| formula | symmetry | theory | remark | result |
|---|---|---|---|---|
| rock-salt TaC | Fm-3m | DFT-PBE | - | unit cell volume (Z = 4) 88.76 Å³ |
| Al3PAs2 | #156 | DFT-PBE | - | unit cell volume (6 atoms) 135.7 Å³ |
| Cs2S2O6 | P63mc | DFT-r2SCAN | - | unit cell volume 407.6 Å³; number of atoms in the cell 20 |
| SnLi4SiP4 | #38 | DFT-PBEsol | - | unit cell volume 360.5 Å³; number of formula units Z 2 |
| Pt5Se4 | P21/c | AM05 | - | unit cell volume (Z = 2) 329.9 Å³ |
| Pt2NiCr5N2 | #139 | DFT-PBEsol | doubtful | unit cell volume (Z = 2) 220.6 Å³; volume per atom 11.03 Å³ |
| L12 AuAg3 | - | DFT-r2SCAN | - | unit cell volume 69.36 Å³; number of atoms in the cell 4 |
| Zr2GaSi | Amm2 | DFT-r2SCAN | - | unit cell volume 147.4 Å³; number of formula units Z 2 |
| Ni4W | #87 | DFT-HSE06 | - | unit cell volume 113.0 Å³; number of formula units Z 2; volume per atom 11.30 Å³ |
| W3VSe5Te3 | #156 | DFT (LDA) | doubtful | unit cell volume (12 atoms) 253.4 Å³ |
| Tl4RbBr5 | #123 | r2SCAN+rVV10 | - | unit cell volume 313.2 Å³; number of formula units Z 1 |
| C16H15ClN4O2 | P-1 | r2SCAN+rVV10 | - | unit cell volume (Z = 2) 715.2 Å³ |
| ordered InP0.5As0.5 | #25 | MACE-MPA-0+D3(BJ) (machine-learned potential) | - | unit cell volume 108.9 Å³; number of atoms in the cell 4 |
| LaHI2 | #160 | PET-MAD-S 1.6+D3(BJ) (machine-learned potential) | - | unit cell volume (hexagonal axes, 12 atoms) 360.1 Å³ |
| La4O4TeS | Cmmm | DFT (LDA) | - | unit cell volume (Z = 2) 398.8 Å³ |
| CoMn3 | #71 | DFT-PBEsol | - | unit cell volume 84.95 Å³; number of atoms in the cell 8 |
| half-Heusler BiPdEr | - | r2SCAN0 | - | unit cell volume (12 atoms) 287.5 Å³; volume per atom 23.96 Å³ |
| V2CuO6 | #2 | r2SCAN+U | - | unit cell volume (36 atoms) 418.0 Å³ |
| Ne | Im-3m | rVV10 | doubtful: two programs disagree under rVV10 | unit cell volume 33.82 Å³; number of atoms in the cell 2 |
| Ti5H6 | #71 | DFT-r2SCAN | - | unit cell volume 201.5 Å³; number of formula units Z 2 |
| CsKSe | P4/nmm | DFT-HSE06 | - | unit cell volume (Z = 2) 242.7 Å³ |
| GaSc3YN5 | #160 | DFT-PBE | - | unit cell volume (hexagonal axes) 353.1 Å³; number of formula units Z 3; volume per atom 11.77 Å³ |
| Pt2TiLaGe2 | #164 | DFT-PBEsol | - | unit cell volume 112.3 Å³; number of formula units Z 1 |
| KRhF6 | R-3 | DFT-r2SCAN | - | unit cell volume (hexagonal axes, 24 atoms) 338.9 Å³ |
| Cu6Se3S | Cmm2 | DFT-r2SCAN | - | unit cell volume (40 atoms) 671.2 Å³ |
| YLuCl6 | C2 | PET-MAD-S 1.6+D3(BJ) (machine-learned potential) | - | unit cell volume (16 atoms) 471.4 Å³ |
| Cs2Rb2CdP2 | R-3m | DFT-PBEsol | - | unit cell volume (hexagonal axes, Z = 3) 868.9 Å³ |
| Sn2PbCaO6 | #123 | SevenNet-0+D3(BJ) (machine-learned potential) | - | unit cell volume (Z = 1) 134.9 Å³; volume per atom 13.49 Å³ |
| Sc2AlN3 | P-3m1 | AM05 | - | unit cell volume 61.50 Å³; number of formula units Z 1 |
| PaKAs2 | #166 | r2SCAN+rVV10 | - | unit cell volume (hexagonal axes) 353.3 Å³; number of formula units Z 3 |
| In5Sr | #216 | DFT-PBEsol | - | unit cell volume 664.4 Å³; number of formula units Z 4; volume per atom 27.68 Å³ |
| rock-salt AgCl | Fm-3m | DFT-r2SCAN | - | unit cell volume (Z = 4) 170.6 Å³ |